Calculated properties

* VBO4 (space group I-4): AFQMC on the volume (with the RPA's size correction) V0 (AFQMC) 13.96 Å3/atom, AFQMC volume correction 5.4 %
* Mg2TeO5 (space group Cmcm): AFQMC on the volume (with the RPA's size correction) V0 (AFQMC) 12.17 Å3/atom, AFQMC volume correction -0.1 %, B0 (AFQMC) 132 GPa